Calculated properties

crystal	symmetry	functional	result
GaRhMg	P4/nmm, tetragonal	PBEsol	unit cell volume (Z = 2) 103.1 Å³
gallium antimonate	I4_1md, tetragonal	r2SCAN+rVV10	conventional cell volume (24 atoms) 256.3 Å³
IrTiSi2	Pmc2_1, orthorhombic	optPBE-vdW	cell volume (8 atoms) 116.5 Å³; volume per atom 14.56 Å³
CuHg5	P4/mmm, tetragonal	optB88-vdW	unit cell volume (6 atoms) 141.1 Å³
ZnGeSb2	R3m, rhombohedral	PBE	cell volume V (hexagonal axes) 356.4 Å³; number of formula units Z 3; volume per atom 29.70 Å³
NiEr2Sb2	P-4m2, tetragonal	r2SCAN	unit cell volume 119.9 Å³; number of atoms in the cell 5
YLuAg4O8	I-4	r2SCAN	unit cell volume (Z = 2) 347.1 Å³
cadmium silicon phosphide	I-42d, tetragonal	PBEsol	unit-cell volume 334.4 Å³; number of atoms in the cell 16; volume per atom 20.90 Å³